Simulation summary

We ran r2SCAN on Ra2SrWO6 (space group #12) and found that its unit cell volume is 327.9 Å³ and its number of formula units Z is 2.
When C2H7N7O3 (space group #43) is calculated with r2SCAN+rVV10, the cell volume V (Z = 16) is 2973 Å³.